- hexagonal CsMnH3 in #194: r²SCAN+rVV10 cell volume (Z = 4) 309.8 Å³
- triclinic BaSr3Sc2Ga2O10 in #1: DFT-r2SCAN cell volume 260.5 Å³, number of formula units Z 1